Simulation summary

## C2H5FeN2O3S (space group No. 15)
r²SCAN+rVV10 results
energy above hull: 457 meV/atom
cohesive energy: 4.13 eV/atom
density: 2.16 g/cm³

## LaPoCl (space group No. 129)
r²SCAN+rVV10 results
energy above hull: 0.0 meV/atom
cohesive energy: 4.85 eV/atom
density: 7.17 g/cm³
formation energy with spin-orbit coupling: -2.125 eV/atom

## SnMnCaO4 (space group No. 74)
r²SCAN+U results
energy above hull: 52 meV/atom
density: 4.81 g/cm³
formation energy with spin-orbit coupling: -2.357 eV/atom

## PaB3H12 (space group No. 226)
r²SCAN results
energy above hull: 26 meV/atom
cohesive energy: 3.51 eV/atom
density: 2.45 g/cm³
formation energy with spin-orbit coupling: -0.193 eV/atom

## rhombohedral lanthanum oxyfluoride (space group No. 166)
r²SCAN results
energy above hull: 0.0 meV/atom
cohesive energy: 6.71 eV/atom
density: 6.04 g/cm³
experimental value: LaOF (phase not stated): density = 6.02 g/cm³

## Y3ONTe2 (space group No. 62)
r²SCAN results
energy above hull: 0.0 meV/atom
cohesive energy: 5.84 eV/atom
density: 5.60 g/cm³
formation energy with spin-orbit coupling: -2.332 eV/atom

## Ca2Fr3I7 (space group No. 139)
r²SCAN+rVV10 results
energy above hull: 13 meV/atom
density: 4.66 g/cm³
formation energy with spin-orbit coupling: -1.788 eV/atom

## Rb2OHBr (space group No. 11)
r²SCAN+rVV10 results
energy above hull: 9 meV/atom
cohesive energy: 3.32 eV/atom
density: 3.49 g/cm³

## PuK2Cs3F9 (space group No. 164)
r²SCAN results
energy above hull: 37 meV/atom
cohesive energy: 4.26 eV/atom
density: 4.30 g/cm³
formation energy with spin-orbit coupling: -3.284 eV/atom

## Zr2Te4O11Br2 (space group P-1)
r²SCAN+rVV10 results
energy above hull: 0.0 meV/atom
cohesive energy: 4.87 eV/atom
density: 5.16 g/cm³
formation energy with spin-orbit coupling: -1.893 eV/atom

## Cu2Zn3(AsO4)4 (space group P1)
r²SCAN results
energy above hull: 90 meV/atom
cohesive energy: 3.98 eV/atom
density: 4.71 g/cm³

## C4H5N5O2 (space group P21/c)
r²SCAN+rVV10 results
energy above hull: 227 meV/atom
cohesive energy: 4.76 eV/atom
density: 1.68 g/cm³

## C7H11KO9S (space group No. 2)
r²SCAN+rVV10 results
energy above hull: 108 meV/atom
cohesive energy: 4.63 eV/atom
density: 1.85 g/cm³

## Cs2SrNb2O7 (space group C2/m)
r²SCAN results
energy above hull: 0.0 meV/atom
cohesive energy: 5.83 eV/atom
density: 5.54 g/cm³

## VSr2S4 (space group No. 34)
r²SCAN+rVV10 results
energy above hull: 92 meV/atom
cohesive energy: 4.80 eV/atom
density: 3.31 g/cm³

## GaNiBi2O6 (space group No. 146)
r²SCAN results
energy above hull: 93 meV/atom
cohesive energy: 4.26 eV/atom
density: 8.83 g/cm³
formation energy with spin-orbit coupling: -1.252 eV/atom

## AgTlCs2Br4 (space group No. 63)
r²SCAN+rVV10 results
energy above hull: 60 meV/atom
cohesive energy: 2.95 eV/atom
density: 5.05 g/cm³
formation energy with spin-orbit coupling: -1.301 eV/atom

## Ag3AlF6 (space group P21/c)
r²SCAN results
energy above hull: 3 meV/atom
cohesive energy: 4.01 eV/atom
density: 5.83 g/cm³

## CrTlO4 (space group No. 62)
r²SCAN results
energy above hull: 0.0 meV/atom
cohesive energy: 4.34 eV/atom
density: 5.76 g/cm³
formation energy with spin-orbit coupling: -1.487 eV/atom

## sodium silicide (NaSi) (space group No. 15)
r²SCAN results
energy above hull: 0.0 meV/atom
cohesive energy: 2.94 eV/atom
density: 1.79 g/cm³

## RhICl2 (space group C2/m)
r²SCAN+rVV10 results
energy above hull: 3 meV/atom
cohesive energy: 3.22 eV/atom
density: 4.92 g/cm³
formation energy with spin-orbit coupling: -0.739 eV/atom

## AlHBr4 (space group No. 15)
r²SCAN+rVV10 results
energy above hull: 58 meV/atom
cohesive energy: 2.86 eV/atom
density: 3.42 g/cm³

## AuRb4OI (space group No. 63)
r²SCAN+rVV10 results
energy above hull: 35 meV/atom
cohesive energy: 2.67 eV/atom
density: 4.33 g/cm³
formation energy with spin-orbit coupling: -1.013 eV/atom

## La7AsP5 (space group No. 63)
r²SCAN+rVV10 results
energy above hull: 0.0 meV/atom
cohesive energy: 5.57 eV/atom
density: 5.34 g/cm³